Calculated properties

Calculations on C3H8Cl4N2O2W (space group P21/c) with r²SCAN+rVV10 yield a hull distance of 183 meV per atom, a cohesive energy per atom of 4.23 eV atom⁻¹, a crystal density of 2.78 g/cm3 and a ΔHf (incl. SOC) of -0.691 eV atom⁻¹.
Calculations on cubic CsLiMoO4 with DFT-r2SCAN yield a hull distance of 7 meV per atom, a cohesive energy per atom of 5.07 eV atom⁻¹ and a crystal density of 3.34 g/cm3.
Calculations on K2NaIrCl6 (space group I4/m) with r²SCAN+rVV10 yield a hull distance of 17 meV per atom, a cohesive energy per atom of 3.50 eV atom⁻¹, a crystal density of 3.44 g/cm3 and a ΔHf (incl. SOC) of -1.666 eV atom⁻¹.
Calculations on NaAgFeCl4 (space group I212121) with r²SCAN+U yield a hull distance of 34 meV per atom and a crystal density of 3.30 g/cm3.
With r²SCAN+rVV10, we obtain for C8H6N3NaO2 (space group C2/c) a hull distance of 226 meV per atom, a cohesive energy per atom of 5.12 eV atom⁻¹ and a crystal density of 1.68 g/cm3.
With DFT-r2SCAN, we obtain for Mg2As2O7·2H2O (space group P21/c) a hull distance of 0.0 meV per atom, a cohesive energy per atom of 4.30 eV atom⁻¹ and a crystal density of 3.30 g/cm3. When MgHAsO4(H2O)0.5 (alloy, monoclinic) is measured, the density is 3.155 g/cm³ (288 K, synthetic, specific gravity).
With r²SCAN+rVV10, we obtain for Cs2Ag2ZrS4 (space group C222) a hull distance of 3 meV per atom, a cohesive energy per atom of 4.14 eV atom⁻¹ and a crystal density of 4.53 g/cm3.
Calculations on Li3Mn5Cr3O16 (space group Cm) with r²SCAN+U yield a hull distance of 12 meV per atom and a crystal density of 4.30 g/cm3.
Calculations on Tl2PtRh2Se6 (space group C2/m) with r²SCAN+rVV10 yield a hull distance of 42 meV per atom, a cohesive energy per atom of 3.97 eV atom⁻¹, a crystal density of 8.07 g/cm3 and a ΔHf (incl. SOC) of -0.430 eV atom⁻¹.
With r²SCAN+U+rVV10, we obtain for C14H26MnO20S2 (space group P-1) a hull distance of 102 meV per atom and a crystal density of 1.82 g/cm3.
With r²SCAN+rVV10, we obtain for C5H10N2O2 (space group P21/c) a hull distance of 77 meV per atom, a cohesive energy per atom of 4.48 eV atom⁻¹ and a crystal density of 1.33 g/cm3.
Calculations on F (space group Cmce) with r²SCAN+rVV10 yield a hull distance of 0.0 meV per atom, a cohesive energy per atom of 0.98 eV atom⁻¹ and a crystal density of 2.43 g/cm3. Experimentally, F2 (solid) has a density of 1.9 g/cm³. Experimentally, F2 (solid, Pm-3n) has a cohesive energy of 0.87 eV per atom (at melting point, not 0 K).
Calculations on CoAs2O6 (space group P-31m) with r²SCAN+U yield a hull distance of 0.0 meV per atom and a crystal density of 5.66 g/cm3.
Calculations on β′-LiZr2(PO4)3 with DFT-r2SCAN yield a hull distance of 0.0 meV per atom, a cohesive energy per atom of 6.12 eV atom⁻¹ and a crystal density of 3.19 g/cm3. As measured, LiZr2(PO4)3 (phase not stated) has a density of 3.16 g/cm³ (single crystal, X-ray density, X-ray diffraction).
With r²SCAN+rVV10, we obtain for SrGa2Se2S2 (space group Cccm) a hull distance of 15 meV per atom, a cohesive energy per atom of 4.09 eV atom⁻¹ and a crystal density of 4.26 g/cm3.
With r²SCAN+rVV10, we obtain for BaS3 (space group P-421m) a hull distance of 0.0 meV per atom, a cohesive energy per atom of 4.19 eV atom⁻¹ and a crystal density of 3.95 g/cm3. In the lab, it shows a density of 3.94 g/cm³ (single crystal, X-ray density, X-ray diffraction).